{"formula": "Ga7AlAs8 (gallium aluminum arsenide)", "sg": "F-43m", "xc": "r²SCAN", "remark": "signs depend on the cell's orientation", "SHG coefficient d14 [pm/V]": -94.7}
{"formula": "dimagnesium tricarbide", "sg": "C2/m", "case": "(0 0 1) face, outermost layer Mg, subsurface C, from the bulk band edges", "xc": "HSE", "surface electron affinity [eV]": 0.96}
{"formula": "La4InSbN", "sg": "Cmcm", "xc": "r2SCAN+rVV10", "density of states at the Fermi energy [per eV per atom]": 0.68}
{"formula": "Ba5As2O2", "sg": "Ima2", "case": "negative charge carriers (e⁻)", "xc": "r2SCAN + spin-orbit coupling", "maximum S²σ/τ at 300 K [×10¹⁰ W/(m K² s)]": 4.2, "maximum S²σ/τ at 600 K [×10¹⁰ W/(m K² s)]": 12, "maximum S²σ/τ at 900 K [×10¹⁰ W/(m K² s)]": 21}
{"formula": "Zr2CuAs (zirconium copper arsenide)", "sg": "P21/m", "xc": "r²SCAN", "reflectance dip wavelength [nm]": 460, "dip reflectivity R_dip [%]": 41}
{"formula": "LaRhH4 (lanthanum rhodium hydride)", "sg": "Immm", "xc": "r²SCAN", "heat of formation [eV per atom]": -0.62}
{"formula": "LiSi2N3", "sg": "Cmc21", "case": "N self-interstitial", "xc": "DD-RSH-CAM", "remark": "further charges may be stable", "trap level Et − Ev (2+/+) [eV]": 1.26, "trap depth Ec − Et (2+/+) [eV]": 6.40, "trap level Et − Ev (+/-) [eV]": 3.53, "trap depth Ec − Et (+/-) [eV]": 4.13, "trap level Et − Ev (-/3-) [eV]": 4.89, "trap depth Ec − Et (-/3-) [eV]": 2.77}
{"formula": "I4/mmm Bi2O2Se(103) on C2/c LiTa3O8(11-1)", "xc": "r2SCAN+rVV10", "separation work [J/m2]": 1.27, "shortest film–substrate distance [Å]": 1.89, "interface dipole potential step ΔV [eV]": -1.42}